First-principles data

| Formula | Symmetry | Theory | Unit-cell volume [Å³] | Number of atoms in the cell | Volume per atom [Å³] |
|---|---|---|---|---|---|
| Ba2Au3Ga | #25 | PBEsol | 161.9 | 6 | 26.99 |